First-principles data

Crystal, Space group, Method, Unit cell volume (Z = 1) [Å³]
Pb3Sn2Si3, P3m1, DFT-r2SCAN, 248.8
Ag4Na3Te4, P4mm, r2SCAN+rVV10, 291.2